{"formula": "SiB4CP4", "sg": "R3m, rhombohedral", "case": "(11-20)-oriented surface", "xc": "r2SCAN", "surface energy [J/m2]": 2.12}
{"formula": "Hf2ZrNi", "sg": "Pnma, orthorhombic", "case": "(001)-oriented surface, film thickness 8.6 Å", "xc": "PET-OMat-S (machine-learned potential)", "surface energy [J/m2]": 1.79}
{"formula": "Mg2Au3Zn", "sg": "P4/mmm, tetragonal", "case": "(110)-oriented surface, Mg2Au3Zn-terminated, with Mg2Au3Zn beneath", "xc": "r2SCAN", "surface energy [J/m2]": 0.88}
{"formula": "Cs4InI5", "sg": "I4", "case": "(130) surface", "xc": "r2SCAN+rVV10", "surface energy [J/m2]": 0.13}
{"formula": "TaPt8", "sg": "I4/mmm", "case": "(001) surface, 3.9 Å film", "xc": "r2SCAN", "surface energy [J/m2]": 2.24}
{"formula": "3R-copper aluminum oxide", "case": "(01-18)-oriented surface, O-terminated, with CuAl beneath", "xc": "r2SCAN", "surface energy [J/m2]": 1.77}
{"formula": "monoclinic Sr2CaWO6", "case": "(111)-oriented surface", "xc": "r2SCAN", "surface energy [J/m2]": 1.16}
{"formula": "BiAsSe2S", "sg": "R3m, rhombohedral", "case": "(11-20)-oriented surface", "xc": "r2SCAN+rVV10", "surface energy [J/m2]": 0.42}
{"formula": "BaMg2Ga2N4", "sg": "Cm", "case": "(10-1) surface", "xc": "r2SCAN", "surface energy [J/m2]": 1.30}
{"formula": "ScAl3N4", "sg": "Pmn21, orthorhombic", "case": "(010)-oriented surface", "xc": "r2SCAN", "surface energy [J/m2]": 1.92}
{"formula": "HfGaAlSi", "sg": "I-4m2, tetragonal", "case": "(001)-oriented surface", "xc": "r2SCAN", "surface energy [J/m2]": 1.38}
{"formula": "CsSrLaNi6P6", "sg": "P4/nmm, tetragonal", "case": "(001)-oriented surface, spin-unpolarized", "xc": "r2SCAN", "surface energy [J/m2]": 0.36}
{"formula": "Ag9Cu3V4O16", "sg": "P1, triclinic", "case": "(12-2)-oriented surface", "xc": "r2SCAN", "surface energy [J/m2]": 0.48}
{"formula": "Cd2SeTe", "sg": "Pmn21", "case": "(100) surface, 8.9 Å film", "xc": "PET-MAD-S 1.6 (machine-learned potential)", "surface energy [J/m2]": 0.30}
{"formula": "Zr6CuO", "sg": "P-1, triclinic", "case": "(1-12)-oriented surface, Zr-terminated, with Zr4CuO beneath", "xc": "r2SCAN", "surface energy [J/m2]": 1.61}
{"formula": "rocksalt cesium fluoride", "case": "(210)-oriented surface", "xc": "r2SCAN+rVV10", "surface energy [J/m2]": 0.32}